Computed values

Al2Cu2TeSe3 (C2, no. 5), silicon atom occupying an aluminum lattice site | r²SCAN with HSE06 band edges | number of singly occupied orbitals in the +1 charge state: 0.00 | number of singly occupied orbitals in the 0 charge state: 1 | number of singly occupied orbitals in the -1 charge state: 0.00
TaAlCaO5 (C2/c, no. 15), lanthanum atom occupying a calcium lattice site | r²SCAN with HSE06 band edges (remark: further charges may be stable) | number of singly occupied orbitals in the +1 charge state: 0.00 | number of singly occupied orbitals in the 0 charge state: 1
Cu2BiLaO2Se2 (P4mm, no. 99), nickel atom occupying a copper lattice site | r²SCAN with HSE06 band edges | number of singly occupied orbitals in the +1 charge state: 2 | number of singly occupied orbitals in the 0 charge state: 1
MoCu2Se4 (P-42m, no. 111), magnesium atom occupying a copper lattice site | r²SCAN+rVV10 with HSE06 band edges (remark: further charges may be stable) | number of singly occupied orbitals in the +1 charge state: 0.00 | number of singly occupied orbitals in the 0 charge state: 1